Crystal & Functional & Remark & Thermopower at 300 K [uV/K] \\
\hline
Zr64Cu36 metallic glass & r2SCAN meta-GGA & a learned potential made the glass; not converged & 2.7 \\
a-Ni52B40P8 & r2SCAN meta-GGA & a learned potential made the glass; not converged & 2.4 \\